Calculated properties

We ran rev-vdW-DF2 on PbSnSe2 (space group P4/mmm) and found that its volume of the conventional unit cell is 118.3 Å³ and its number of atoms in the cell is 4.
We ran GGA-PBE on In3GaP4 (space group R3m) and found that its volume of the conventional unit cell (hexagonal axes) is 601.3 Å³ and its number of formula units Z is 3.